Formula  Symmetry  Theory  Computed G0W0 band gap [eV]  experimental value
GeSe3  P21/m  G0W0@r2SCAN  0.50  GeSe3 (amorphous): optical gap = 2.12 eV (film, evaporated, annealed at 250 C, Tauc plot)
rutile SnO2  P42/mnm  G0W0@r2SCAN  3.31  band gap = 3.5 eV (n-type electrode)